With HSE, we obtain for rhombohedral B₄LaO₁₂Tl₃ (space group R32) a computed Eg^dir of 3.61 eV, a computed E_gap with SO coupling of 3.14 eV and a computed min. direct gap (incl. SOC) of 3.61 eV.
With r²SCAN, we obtain for monoclinic Ba₂NpO₅ (space group C2/c) a computed Eg^dir of 1.94 eV and a computed E_gap with SO coupling of 1.58 eV.
Calculations on tetragonal AlGaMgO₄ (space group P4₁22) with HSE yield a computed Eg^dir of 5.58 eV and a computed E_gap with SO coupling of 5.57 eV.
Calculations on tetragonal HgNa₂SiTe₄ (space group I-4) with HSE yield a computed Eg^dir of 2.16 eV.
Calculations on NaLiNbCl6 (space group P-31c) with HSE yield a computed Eg^dir of 1.49 eV.
With HSE, we obtain for GaAmO3 (space group P63/mmc) a computed Eg^dir of 2.07 eV.
Calculations on tetragonal K₂O₈P₂V (space group P4bm) with r²SCAN+U yield a computed Eg^dir of 2.61 eV.
With HSE, we obtain for tetragonal F₇Hg₂Rb₃ (space group I4/mmm) a computed Eg^dir of 4.68 eV, a computed E_gap with SO coupling of 2.90 eV and a computed min. direct gap (incl. SOC) of 4.55 eV.
Calculations on trigonal Ag₂BaMgO₈V₂ (space group P-3) with HSE yield a computed Eg^dir of 4.54 eV and a computed E_gap with SO coupling of 4.38 eV.
With HSE, we obtain for KPd2O3 (space group R-3m) a computed Eg^dir of 2.10 eV, a computed E_gap with SO coupling of 1.71 eV and a computed min. direct gap (incl. SOC) of 2.09 eV.
With HSE, we obtain for monoclinic Ag₂S₄SbY (space group P2/m) a computed Eg^dir of 1.62 eV, a computed E_gap with SO coupling of 0.79 eV and a computed min. direct gap (incl. SOC) of 1.59 eV.
With GW (G0W0 from r²SCAN), we obtain for orthorhombic AsInS₃ (space group Cmc2₁) a computed Eg^dir of 2.19 eV, a spectral weight of the quasiparticle peak at the VBM of 0.76, a quasiparticle residue at the bottom of the conduction band of 0.78, a computed E_gap with SO coupling of 1.56 eV and a computed min. direct gap (incl. SOC) of 2.18 eV.
Calculations on HfGeTe4 (space group Pmn21) with HSE yield a computed Eg^dir of 0.93 eV.
With HSE, we obtain for monoclinic CaCu₂O₈V₂ (space group P2₁/c) a computed Eg^dir of 3.49 eV.
With HSE, we obtain for CaPb2O3 (space group Pnma) a computed Eg^dir of 2.94 eV.
Calculations on triclinic FeN₃NpRb (space group P-1) with HSE yield a computed Eg^dir of 1.68 eV.